Computed values

B<sub>4</sub>Co<sub>11</sub>Lu<sub>3</sub> (P6/mmm, #191) by r2SCAN meta-GGA → unit cell volume (18 atoms) 206.6 Å³
CaZrGeO5 (P-1) by r2SCAN meta-GGA → unit cell volume 212.8 Å³, number of formula units Z 2, volume per atom 13.30 Å³
C<sub>24</sub>Ca<sub>11</sub>Zr (C2/m, #12) by r2SCANh → unit cell volume 2258 Å³, number of atoms in the cell 144
In<sub>2</sub>NiSn<sub>4</sub>Y<sub>2</sub> (Cmmm, #65) by r2SCAN+rVV10 → unit cell volume (18 atoms) 427.9 Å³
NaAl(CO3)(OH)2 (Imma) by r2SCAN meta-GGA → unit cell volume (40 atoms) 389.6 Å³
C<sub>5</sub>Hf<sub>4</sub>Ta (I4/mmm, #139) by DFT (PBEsol) → unit cell volume (Z = 2) 238.4 Å³
MgZnTe2 (P3m1) by PET-OMAD-S (machine-learned potential) → unit cell volume 122.5 Å³, number of formula units Z 1
DyNbRh<sub>6</sub> (Fm-3m, #225) by r2SCAN meta-GGA → unit cell volume 485.4 Å³, number of formula units Z 4
Cl<sub>3</sub>Lu (P6<sub>3</sub>/mmc, #194) by r2SCAN+rVV10 → unit cell volume 245.7 Å³, number of atoms in the cell 8
Ni<sub>2</sub>O<sub>5</sub>Si (Cmc2<sub>1</sub>, #36) by PBE+U → unit cell volume 374.7 Å³, number of atoms in the cell 32
AgAl<sub>4</sub>CuNi<sub>6</sub> (I4/mmm, #139) by PET-OMat-S (machine-learned potential) → unit cell volume 294.1 Å³, number of formula units Z 2
celestine (SrSO4) (Pnma) by r2SCAN meta-GGA → unit cell volume (Z = 4) 308.2 Å³, volume per atom 12.84 Å³
Al<sub>4</sub>Ti<sub>2</sub>Y (I4/mmm, #139) by DFT-LDA → unit cell volume 244.0 Å³, number of formula units Z 2
AlAs<sub>2</sub>GaInSb (Cm, #8) by vdW-DF2 → unit cell volume 725.0 Å³, number of formula units Z 4
CuOSeY (P4/nmm, #129) by r2SCAN meta-GGA → unit cell volume (Z = 2) 131.0 Å³
GaN by DFT (PBE) → unit cell volume 47.00 Å³, number of formula units Z 2
AuLaMgSb<sub>2</sub> (P3m1, #156) by r2SCAN+rVV10 → unit cell volume 138.0 Å³, number of atoms in the cell 5
LaLiO<sub>6</sub>Ru<sub>2</sub> (P4/mmm, #123) by r2SCAN meta-GGA → unit cell volume 118.8 Å³, number of atoms in the cell 10
CdO (Fm-3m) by revTPSS → unit cell volume 104.5 Å³, number of formula units Z 4
FeNiPt (P3m1, #156) by SevenNet-l3i5 (machine-learned potential) → unit cell volume (3 atoms) 37.94 Å³
B<sub>16</sub>Ca<sub>3</sub>Mg (Pm, #6) by MACE-MPA-0 (machine-learned potential) → unit cell volume 191.1 Å³, number of formula units Z 1, volume per atom 9.553 Å³
Al<sub>3</sub>GaInN<sub>5</sub> (R3m, #160) by DFT (PBEsol) → unit cell volume (hexagonal axes, 30 atoms) 348.2 Å³
Al<sub>4</sub>PbSSb<sub>4</sub> (R3m, #160) by PET-OMat-S (machine-learned potential) → unit cell volume (hexagonal axes) 938.7 Å³, number of atoms in the cell 30, volume per atom 31.29 Å³
Fe<sub>2</sub>NiP (I-4, #82) by r2SCAN meta-GGA → unit cell volume (32 atoms) 355.8 Å³